When the (110) surface of Al (8.5 Å thick) is calculated with PBE+D3(BJ), the γ_surf is 1.42 J/m2. In experiments on Al (Fm-3m), the mean surface energy is 1.08 J/m² (at the melting point).

When the (101) surface of argutite (GeO2) (9.7 Å thick) is calculated with PET-OMAD-S (machine-learned potential), the γ_surf is 1.61 J/m2.

When the (102) surface of NiCaSiH [Pnma] (treated as non-magnetic) is calculated with r2SCAN+rVV10, the γ_surf is 1.20 J/m2.

We ran PET-OMAD-S (machine-learned potential) on the (010) surface of PtPd2Ni3Si3 [Amm2] (15.9 Å film) and found that its γ_surf is 1.95 J/m2.

When the (100) surface of Ni is calculated with r2SCAN+rVV10, the γ_surf is 2.91 J/m2. As measured, Ni (Fm-3m) has a mean surface energy of 2.28 J/m².

When the (101) surface of OsCa3C [Pmmm] is calculated with r2SCAN+rVV10 (remark: perhaps lowered by a distortion), the γ_surf is 0.76 J/m2.

We ran r2SCAN+rVV10 on the (001) surface of Zr2Au [I4/mmm] and found that its γ_surf is 1.78 J/m2.

We ran DFT-PBE on the (110) surface of β-Sn [I41/amd] (10.5 Å thick) and found that its γ_surf is 0.48 J/m2. Experimentally, Sn (I41/amd) has a mean surface energy of 0.685 J/m² (in Sn vapour, wire stretching).

We ran DFT (LDA) on the (11-20) surface of BeZn2S3 [P3m1] (3.7 Å film) (remark: doubtful: it includes the strain energy of another functional's geometry) and found that its γ_surf is 0.52 J/m2.

We ran r2SCAN+rVV10 on the (210) surface of PtBaGe [P213] and found that its γ_surf is 1.05 J/m2.

When the (110) surface of Rh2Ce [Fd-3m] (different surface termination) is calculated with DFT-PBE, the γ_surf is 1.57 J/m2.

We ran r2SCAN+rVV10 on the (101) surface of ThAuAs [Pnma] and found that its γ_surf is 0.98 J/m2.